First-principles data

HSE06 run on manganese cobalt germanide MnCoGe (No. 194) finished: net moment = 4.46 μB/formula unit
PBEsol run on V2AlO4 (I41/amd) finished: net moment = 0.00 μB/formula unit
r2SCAN+rVV10 run on BiTa2S7 (P21/m) finished: net moment = 0.00 μB/formula unit
PBE run on Sr3SeCl4 (R-3m) finished: net moment = 0.00 μB/formula unit
PBE run on K-Ni-Sn compound KNi3Sn3 (No. 59) finished: net moment = 0.00 μB/formula unit
r2SCAN+U run on WSiO4 (Cmcm) finished: net moment = 0.00 μB/formula unit
AM05 run on Co6ZnGaSn4 (P6/mmm) (remark: another spin order may be lower) finished: net moment = 3.23 μB/formula unit
r2SCAN+rVV10 run on Co(IO3)2·4H2O (P21/c) finished: net moment = 3.00 μB/formula unit